When NpLa3O8 (No. 15) (element: Np) is calculated with harmonic phonons in HSE06 (as a correction to r2SCAN's), the lowest zone-center optical phonon frequency (HSE06, imaginary shown as negative) is 45 cm⁻¹, the highest Γ-point phonon frequency without LO-TO splitting (HSE06) is 783 cm⁻¹, the wavenumber of the softest cell-doubling phonon with the HSE06 hybrid functional (negative when imaginary) is 13 cm⁻¹, the HSE06 most negative phonon frequency (0 if no imaginary modes) is 0 cm⁻¹, the HSE06 maximum phonon frequency ω_max is 784 cm⁻¹ and the average phonon frequency (HSE06) is 290 cm⁻¹.